DFT results

Compound & Symmetry & Method & Result \\
\hline
Cu4PtMg & #216 & r²SCAN & shear elastic modulus 56.3 GPa; Young's modulus (Y) 150 GPa; Poisson's coefficient ν 0.33; crystallographic density D_x 10 g/cm3; bulk modulus (K) 150 GPa; universal elastic anisotropy index 0.06 \\
LaSAt & #166 & r²SCAN+D3(BJ) & length of lattice vector a 4.734 Å; c 33.84 Å \\
LaY7O12 & C2/c & HSE & calculated bandgap 5.60 eV \\
Be3Ni2Ge & #164 & r²SCAN & magnetic moment 0.00 μB/atom \\